DFT results

Crystal  Space group  Case  Method  Bulk elastic modulus [GPa]  expt.
LaRhAs  I41md  -  r²SCAN  113  -
BaNiCu  P21/m  -  r2SCAN+rVV10  26  -
pseudobrookite-type magnesium dititanate  -  -  rev-vdW-DF2  167  bulk modulus = 158 GPa (karrooite (pseudobrookite type), disordered cations, K' fixed at 4, high-pressure X-ray diffraction)
MnIr2Al3  P4/mmm  -  GGA-PBEsol  205  -
monoclinic Sc3Co2Sn4  C2/m  -  r²SCAN  82  -
orthorhombic La4CoSn8  Pmm2  -  r²SCAN  56  -
monoclinic Y2Co2SnGeC  Cm  -  r²SCAN  106  -
tetragonal Sc2TeO6 (scandium tellurate)  P4_2/mnm  -  r²SCAN  189  -
NaLi2AcBi2  P-3m1  on the lattice of NaLi2AcSb2  GGA-PBEsol  45  -
InGeP  R3m  -  PET-OMAD-S (machine-learned potential)  38  -
monoclinic NaLi2Cu2O4  C2/m  -  r²SCAN  78  -
trigonal BiSc(PO4)2  P-3m1  -  r²SCAN  125  -
L10 NbIr  -  -  OFR2  279  bulk modulus = 301 GPa (CuAu type)
NbVW2  F-43m  -  PET-OMAD-S (machine-learned potential)  223  -
monoclinic Ge3As2P  C2/m  -  r2SCAN+rVV10  34  -
orthorhombic La2Rh2PdSi3  Amm2  -  r²SCAN  129  -
orthorhombic Ta3TiNb10Pd2  Pmmm  -  PET-MAD-S 1.6 (machine-learned potential)  144  -
monoclinic Y6SnSe3S2  C2/m  -  r²SCAN  78  -
tetragonal Fe2RhAu  P4/mmm  -  r²SCAN  188  -
LiMgCuSn  F-43m  -  LDA  71  -
Sr2Cr3O8  P-1  -  r2SCAN+U  130  -
monoclinic PbGeBr4  P2/m  -  LDA  22  -
monoclinic LiV2N3  C2/m  -  r²SCAN  236  -
orthorhombic ScNbSi  Pnma  -  r²SCAN  124  -